Calculated properties

| Crystal | Symmetry | Functional | Result |
|---|---|---|---|
| β-HfNBr | - | r2SCAN+rVV10 | electron band mass 0.89 m_0 |
| Sc4Ir2PdZn | R-3m, rhombohedral | r²SCAN | ħω_p 4.44 eV; Fermi velocity v_F (rms) 4.78 ×10⁵ m/s; product of resistivity and mean free path 12.5 ×10⁻¹⁶ Ω m²; lowest Drude plasma frequency 4.13 eV; ħω_p (max) 4.59 eV; resistivity–mean free path product along the best axis 12.0 ×10⁻¹⁶ Ω m² |